{"compound": "platinum indium fluoride PtInF6", "space_group": "#2", "method": "DFT (r2SCAN)", "average on-site force constant of Pt [N/m]": 519, "average on-site force constant of In [N/m]": 318, "average on-site force constant of F [N/m]": 132}
{"compound": "calcium copper magnesium oxide CaCuMg14O16", "space_group": "#47", "method": "DFT (r2SCAN)", "average on-site force constant of Ca [N/m]": 282, "average on-site force constant of Cu [N/m]": 201, "average on-site force constant of Mg [N/m]": 178, "average on-site force constant of O [N/m]": 189}
{"compound": "platinum tin oxide Pt2SnO6", "space_group": "#12", "method": "r2SCAN+rVV10", "average on-site force constant of Pt [N/m]": 692, "average on-site force constant of Sn [N/m]": 388, "average on-site force constant of O [N/m]": 260}
{"compound": "PbB2O3F2", "space_group": "P31m", "method": "DFT (r2SCAN)", "average on-site force constant of Pb [N/m]": 105, "average on-site force constant of B [N/m]": 502, "average on-site force constant of O [N/m]": 396, "average on-site force constant of F [N/m]": 184}
{"compound": "indium aluminum antimonide InAl4Sb5", "space_group": "#44", "method": "r2SCAN+rVV10", "average on-site force constant of In [N/m]": 122, "average on-site force constant of Al [N/m]": 131, "average on-site force constant of Sb [N/m]": 144}
{"compound": "cinnabar HgTe", "method": "r2SCAN+rVV10", "average on-site force constant of Hg [N/m]": 71, "average on-site force constant of Te [N/m]": 93}
{"compound": "VO2F", "space_group": "Cc", "method": "DFT (r2SCAN)", "average on-site force constant of V [N/m]": 611, "average on-site force constant of O [N/m]": 278, "average on-site force constant of F [N/m]": 123}
{"compound": "Pt2S3", "space_group": "R-3m", "method": "r2SCAN+rVV10", "average on-site force constant of Pt [N/m]": 294, "average on-site force constant of S [N/m]": 175}
{"compound": "monoclinic HfO2", "space_group": "#14", "method": "DFT (r2SCAN)", "average on-site force constant of Hf [N/m]": 381, "average on-site force constant of O [N/m]": 232}
{"compound": "La3Ir", "space_group": "Pnma", "method": "DFT (r2SCAN)", "average on-site force constant of La [N/m]": 57, "average on-site force constant of Ir [N/m]": 51}
{"compound": "fluorcaphite (SrCa4(PO4)3F)", "method": "DFT (r2SCAN)", "average on-site force constant of Sr [N/m]": 143, "average on-site force constant of Ca [N/m]": 120, "average on-site force constant of P [N/m]": 1033, "average on-site force constant of O [N/m]": 327, "average on-site force constant of F [N/m]": 72}
{"compound": "strontium nickel germanide SrNiGe2", "space_group": "#63", "method": "DFT (r2SCAN)", "average on-site force constant of Sr [N/m]": 88, "average on-site force constant of Ni [N/m]": 108, "average on-site force constant of Ge [N/m]": 102}
{"compound": "LuCuO2", "space_group": "R-3m", "method": "DFT (r2SCAN)", "average on-site force constant of Lu [N/m]": 227, "average on-site force constant of Cu [N/m]": 177, "average on-site force constant of O [N/m]": 210}
{"compound": "perovskite NdScO3", "method": "DFT (r2SCAN)", "average on-site force constant of Nd [N/m]": 208, "average on-site force constant of Sc [N/m]": 272, "average on-site force constant of O [N/m]": 166}
{"compound": "MnB2O4", "space_group": "C2/c", "method": "r2SCAN+U", "average on-site force constant of Mn [N/m]": 134, "average on-site force constant of B [N/m]": 500, "average on-site force constant of O [N/m]": 374}
{"compound": "β-MnTe2O5", "method": "r2SCAN+U", "average on-site force constant of Mn [N/m]": 135, "average on-site force constant of Te [N/m]": 446, "average on-site force constant of O [N/m]": 192}
{"compound": "Sc-Zn compound ScZn12", "space_group": "#139", "method": "DFT (r2SCAN)", "average on-site force constant of Sc [N/m]": 72, "average on-site force constant of Zn [N/m]": 88}
{"compound": "cubic spinel CoFe2O4", "method": "r2SCAN+U", "average on-site force constant of Co [N/m]": 186, "average on-site force constant of Fe [N/m]": 245, "average on-site force constant of O [N/m]": 198}
{"compound": "GaSiS3", "space_group": "#162", "method": "r2SCAN+rVV10", "average on-site force constant of Ga [N/m]": 95, "average on-site force constant of Si [N/m]": 317, "average on-site force constant of S [N/m]": 150}
{"compound": "CuAu-I-type Ga2SbAs", "method": "r2SCAN+rVV10", "average on-site force constant of Ga [N/m]": 139, "average on-site force constant of Sb [N/m]": 173, "average on-site force constant of As [N/m]": 159}
{"compound": "barium iridium niobium oxide Ba4Ir3NbO12", "space_group": "#166", "method": "DFT (r2SCAN)", "average on-site force constant of Ba [N/m]": 87, "average on-site force constant of Ir [N/m]": 619, "average on-site force constant of Nb [N/m]": 415, "average on-site force constant of O [N/m]": 195}
{"compound": "Ta2O5", "space_group": "Cm", "method": "DFT (r2SCAN)", "average on-site force constant of Ta [N/m]": 526, "average on-site force constant of O [N/m]": 258}
{"compound": "Fe2O3", "space_group": "Pna21", "method": "r2SCAN+U", "average on-site force constant of Fe [N/m]": 266, "average on-site force constant of O [N/m]": 205}
{"compound": "Ba2SnOF6", "space_group": "#9", "method": "DFT (r2SCAN)", "average on-site force constant of Ba [N/m]": 97, "average on-site force constant of Sn [N/m]": 534, "average on-site force constant of O [N/m]": 263, "average on-site force constant of F [N/m]": 89}
{"compound": "magnesium manganese indium oxide MgMnInO4", "space_group": "#91", "method": "r2SCAN+U", "average on-site force constant of Mg [N/m]": 166, "average on-site force constant of Mn [N/m]": 311, "average on-site force constant of In [N/m]": 296, "average on-site force constant of O [N/m]": 191}
{"compound": "ScRhF6", "space_group": "R-3", "method": "DFT (r2SCAN)", "average on-site force constant of Sc [N/m]": 289, "average on-site force constant of Rh [N/m]": 596, "average on-site force constant of F [N/m]": 146}
{"compound": "magnesium nickel oxide Mg2NiO3", "space_group": "#164", "method": "r2SCAN+U", "average on-site force constant of Mg [N/m]": 189, "average on-site force constant of Ni [N/m]": 207, "average on-site force constant of O [N/m]": 194}
{"compound": "Y(SeO4)F", "space_group": "#12", "method": "DFT (r2SCAN)", "average on-site force constant of Y [N/m]": 233, "average on-site force constant of Se [N/m]": 979, "average on-site force constant of O [N/m]": 278, "average on-site force constant of F [N/m]": 111}
{"compound": "PtIn2", "space_group": "Fm-3m", "method": "DFT (r2SCAN)", "average on-site force constant of Pt [N/m]": 125, "average on-site force constant of In [N/m]": 100}
{"compound": "Ba3MgGe2", "space_group": "Ibam", "method": "DFT (r2SCAN)", "average on-site force constant of Ba [N/m]": 51, "average on-site force constant of Mg [N/m]": 51, "average on-site force constant of Ge [N/m]": 58}
{"compound": "lanthanum silver gallium selenide La2AgGaSe5", "space_group": "#36", "method": "r2SCAN+rVV10", "average on-site force constant of Ag [N/m]": 36, "average on-site force constant of La [N/m]": 99, "average on-site force constant of Ga [N/m]": 140, "average on-site force constant of Se [N/m]": 99}
{"compound": "Ta-Pt compound TaPt2", "space_group": "#63", "method": "DFT (r2SCAN)", "average on-site force constant of Ta [N/m]": 187, "average on-site force constant of Pt [N/m]": 155}